DFT results

We ran r²SCAN+rVV10 on glassy aluminum tantalum oxide (Ta/(Al+Ta) = 0.27) (remark: a learned potential made the glass) and found that its vibrational entropy (300 K) is 1.85 k_B per atom and its zero-point energy (ZPE) is 85.0 meV per atom.

When amorphous Sb38S24Te24Se14 is calculated with r²SCAN+rVV10 (remark: a learned potential made the glass), the vibrational entropy (300 K) is 5.30 k_B per atom and the zero-point energy (ZPE) is 23.6 meV per atom.

When glassy Te-Se-Sb (38 at.% Se and 22 at.% Sb, balance Te) is calculated with r²SCAN+rVV10 (remark: a learned potential made the glass), the vibrational entropy (300 K) is 5.80 k_B per atom and the zero-point energy (ZPE) is 19.2 meV per atom.

When amorphous In64Zn36 oxide is calculated with r²SCAN+rVV10 (remark: a learned potential made the glass), the vibrational entropy (300 K) is 2.78 k_B per atom and the zero-point energy (ZPE) is 58.4 meV per atom.

We ran r²SCAN+rVV10 on glassy HfSrON (24.7 at.% Hf, 17.9 at.% Sr, 37.3 at.% O and 20.1 at.% N) (remark: a learned potential made the glass) and found that its vibrational entropy (300 K) is 2.87 k_B per atom and its zero-point energy (ZPE) is 59.1 meV per atom.

We ran r²SCAN+rVV10 on glassy LaSiAlON (14.1 at.% La, 13.3 at.% Si, 11.7 at.% Al, 51.7 at.% O and 9.1 at.% N) (remark: a learned potential made the glass) and found that its vibrational entropy (300 K) is 2.16 k_B per atom and its zero-point energy (ZPE) is 82.5 meV per atom.

When amorphous Fe63Ni23Hf14 is calculated with r2SCAN (remark: a learned potential made the glass), the vibrational entropy (300 K) is 3.85 k_B per atom and the zero-point energy (ZPE) is 33.6 meV per atom.

When amorphous As30Sb24Te26Se20 is calculated with r²SCAN+rVV10 (remark: a learned potential made the glass), the vibrational entropy (300 K) is 5.46 k_B per atom and the zero-point energy (ZPE) is 21.7 meV per atom.

We ran r²SCAN+rVV10 on glassy Sb-Se-Sn (38 at.% Se and 7 at.% Sn, balance Sb) (remark: a learned potential made the glass) and found that its vibrational entropy (300 K) is 5.62 k_B per atom and its zero-point energy (ZPE) is 19.8 meV per atom.

When glassy silicon strontium zirconium aluminum oxide (Sr/(Si+Sr+Zr+Al) = 0.22, Zr/(Si+Sr+Zr+Al) = 0.15, Al/(Si+Sr+Zr+Al) = 0.06) is calculated with r²SCAN+rVV10 (remark: a learned potential made the glass), the vibrational entropy (300 K) is 2.09 k_B per atom and the zero-point energy (ZPE) is 88.3 meV per atom.

When glassy Se-Ge-Sb-Ga (23 at.% Ge, 23 at.% Sb and 13 at.% Ga, balance Se) is calculated with r²SCAN+rVV10 (remark: a learned potential made the glass), the vibrational entropy (300 K) is 4.90 k_B per atom and the zero-point energy (ZPE) is 25.6 meV per atom.

We ran r²SCAN+rVV10 on amorphous C92H8 at 2.359 g/cm³ (remark: a learned potential made the glass) and found that its vibrational entropy (300 K) is 0.619 k_B per atom and its zero-point energy (ZPE) is 175 meV per atom.

When glassy silicon boron aluminum oxide (B/(Si+B+Al) = 0.31, Al/(Si+B+Al) = 0.18) is calculated with r²SCAN+rVV10 (remark: a learned potential made the glass), the vibrational entropy (300 K) is 1.67 k_B per atom and the zero-point energy (ZPE) is 110 meV per atom.

We ran r²SCAN+rVV10 on amorphous Si5Se95 (remark: a learned potential made the glass) and found that its vibrational entropy (300 K) is 5.24 k_B per atom and its zero-point energy (ZPE) is 26.3 meV per atom.

We ran r²SCAN+rVV10 on amorphous Zr50Hf30La20 oxide (remark: a learned potential made the glass) and found that its vibrational entropy (300 K) is 2.51 k_B per atom and its zero-point energy (ZPE) is 64.2 meV per atom.

We ran r²SCAN+rVV10 on amorphous Si79B21 oxynitride with 18% N (remark: a learned potential made the glass) and found that its vibrational entropy (300 K) is 1.54 k_B per atom and its zero-point energy (ZPE) is 111 meV per atom.

When amorphous Si79Al21 oxynitride with 70% N is calculated with r²SCAN+rVV10 (remark: a learned potential made the glass), the vibrational entropy (300 K) is 1.32 k_B per atom and the zero-point energy (ZPE) is 107 meV per atom.

We ran r²SCAN+rVV10 on glassy HfAlON (30.7 at.% Hf, 3.8 at.% Al, 62.2 at.% O and 3.3 at.% N) (remark: a learned potential made the glass) and found that its vibrational entropy (300 K) is 2.37 k_B per atom and its zero-point energy (ZPE) is 69.7 meV per atom.

When glassy hafnium scandium oxide (Sc/(Hf+Sc) = 0.33) is calculated with r²SCAN+rVV10 (remark: a learned potential made the glass), the vibrational entropy (300 K) is 2.36 k_B per atom and the zero-point energy (ZPE) is 67.8 meV per atom.

When glassy Sb-Te-Se (28 at.% Te and 15 at.% Se, balance Sb) is calculated with r²SCAN+rVV10 (remark: a learned potential made the glass), the vibrational entropy (300 K) is 5.86 k_B per atom and the zero-point energy (ZPE) is 18.2 meV per atom.

When glassy hafnium silicon lanthanum oxide (Si/(Hf+Si+La) = 0.24, La/(Hf+Si+La) = 0.18) is calculated with r²SCAN+rVV10 (remark: a learned potential made the glass), the vibrational entropy (300 K) is 2.39 k_B per atom and the zero-point energy (ZPE) is 73.6 meV per atom.

When glassy zinc gallium oxide (Ga/(Zn+Ga) = 0.4) is calculated with r²SCAN+rVV10 (remark: a learned potential made the glass), the vibrational entropy (300 K) is 2.63 k_B per atom and the zero-point energy (ZPE) is 63.5 meV per atom.

We ran r²SCAN+rVV10 on glassy Ge-Se-As (35 at.% Se and 30 at.% As, balance Ge) (remark: a learned potential made the glass) and found that its vibrational entropy (300 K) is 4.61 k_B per atom and its zero-point energy (ZPE) is 28.4 meV per atom.

When glassy hafnium zirconium titanium aluminum oxide (Zr/(Hf+Zr+Ti+Al) = 0.25, Ti/(Hf+Zr+Ti+Al) = 0.23, Al/(Hf+Zr+Ti+Al) = 0.22) is calculated with r²SCAN+rVV10 (remark: a learned potential made the glass), the vibrational entropy (300 K) is 2.13 k_B per atom and the zero-point energy (ZPE) is 74.5 meV per atom.

When non-crystalline Ni-Zr (19 at.% Zr, balance Ni) is calculated with r2SCAN (remark: a learned potential made the glass), the vibrational entropy (300 K) is 3.85 k_B per atom and the zero-point energy (ZPE) is 33.5 meV per atom.

We ran r²SCAN+rVV10 on glassy silicon zinc oxide (Zn/(Si+Zn) = 0.32) (remark: a learned potential made the glass) and found that its vibrational entropy (300 K) is 2.01 k_B per atom and its zero-point energy (ZPE) is 93.3 meV per atom.

We ran r²SCAN+rVV10 on amorphous Ge44Te56 (remark: a learned potential made the glass) and found that its vibrational entropy (300 K) is 5.53 k_B per atom and its zero-point energy (ZPE) is 20.7 meV per atom.

We ran r²SCAN+rVV10 on glassy hafnium titanium lanthanum oxide (Ti/(Hf+Ti+La) = 0.14, La/(Hf+Ti+La) = 0.12) (remark: a learned potential made the glass) and found that its vibrational entropy (300 K) is 2.48 k_B per atom and its zero-point energy (ZPE) is 66.8 meV per atom.

We ran r²SCAN+rVV10 on amorphous Ti74Ta19Ba7 oxide (remark: a learned potential made the glass) and found that its vibrational entropy (300 K) is 2.23 k_B per atom and its zero-point energy (ZPE) is 72.6 meV per atom.

We ran r²SCAN+rVV10 on amorphous Zn34In30Zr25Ga11 oxide (remark: a learned potential made the glass) and found that its vibrational entropy (300 K) is 2.60 k_B per atom and its zero-point energy (ZPE) is 62.3 meV per atom.

We ran r²SCAN+rVV10 on glassy zinc hafnium gallium oxide (Hf/(Zn+Hf+Ga) = 0.2, Ga/(Zn+Hf+Ga) = 0.07) (remark: a learned potential made the glass) and found that its vibrational entropy (300 K) is 2.79 k_B per atom and its zero-point energy (ZPE) is 60.3 meV per atom.

We ran r²SCAN+rVV10 on amorphous Si29Ge23S24Se24 (remark: a learned potential made the glass) and found that its vibrational entropy (300 K) is 3.68 k_B per atom and its zero-point energy (ZPE) is 43.2 meV per atom.